Computed values

[HSE] Ge0.929Si0.071O2 in P42/mnm, substitutionally disordered alloy: computed band gap with spin-orbit coupling = 3.92 eV, computed gap bowing = 1.55 eV
[r2SCAN+rVV10] La3NbSb5 in P63/mcm: computed band gap with spin-orbit coupling = 0.00 eV
[HSE] NiCo2Te6 in P-31m: computed band gap with spin-orbit coupling = 0.00 eV
[HSE] La6PtSe5 in C2/m: computed band gap with spin-orbit coupling = 0.00 eV
[r²SCAN] LiUHfS4 in Imma: computed band gap with spin-orbit coupling = 0.00 eV
[r²SCAN] Hf2RhGa2 in P4/mbm: computed band gap with spin-orbit coupling = 0.00 eV
[r²SCAN] La5RuSn3 in P63/mcm: computed band gap with spin-orbit coupling = 0.00 eV
[HSE] Ge1.5Si1.5N4 in P63/m, substitutionally disordered alloy: computed band gap with spin-orbit coupling = 4.86 eV, computed least direct gap = 4.92 eV
[HSE] TlMg7RhSn15O40 in Pm: computed band gap with spin-orbit coupling = 1.92 eV, density = 5.77 g/cm³, energy above competing phases = 67 meV/atom
[HSE] Y6SnTe3S2 in C2/m: computed band gap with spin-orbit coupling = 0.00 eV
[r²SCAN] Y2Pt3ZnSi4 in P-4m2: computed band gap with spin-orbit coupling = 0.00 eV
[r²SCAN] Mg3AgAu2 in P-3m1: computed band gap with spin-orbit coupling = 0.00 eV
[r²SCAN] Nb5WMo6 in Immm: computed band gap with spin-orbit coupling = 0.00 eV
[r2SCAN+U] Ba2EuNpO6 in P-1: computed band gap with spin-orbit coupling = 0.00 eV
[r²SCAN] Pd2Cu2Au7 in Immm: computed band gap with spin-orbit coupling = 0.00 eV
[HSE] Rb7TlCrMo7Sb8O48 in Cm: computed band gap with spin-orbit coupling = 2.54 eV
[r²SCAN] NiPtCu6 in P4/mmm: computed band gap with spin-orbit coupling = 0.00 eV
[HSE] Y5SbS5 in C2/m: computed band gap with spin-orbit coupling = 0.00 eV
[r²SCAN] Tl2F5 in C2/c: computed band gap with spin-orbit coupling = 0.00 eV
[r²SCAN] Mg5Pt4Au in P4/mmm: computed band gap with spin-orbit coupling = 0.00 eV
[r²SCAN] Ca2Rh3PdSb4 in P-4m2: computed band gap with spin-orbit coupling = 0.00 eV
[HSE] Ba2SnBiSb in Pmmn: computed band gap with spin-orbit coupling = 0.00 eV
[r²SCAN] ordered Zr0.25Ti0.75Ir in P4/mmm: computed band gap with spin-orbit coupling = 0.00 eV
[r²SCAN] Sr3PdPt6B2 in R-3m: computed band gap with spin-orbit coupling = 0.00 eV